Computed values

Compound  Symmetry  Functional  Shear modulus [GPa]  Young's modulus of elasticity [GPa]
lanthanum mercury thorium oxide (La$_2$HgThO$_6$)  R-3m  r2SCAN  22  62
Ca$_6$Dy$_4$As$_6$S$_3$  C2/m  r2SCAN  37  90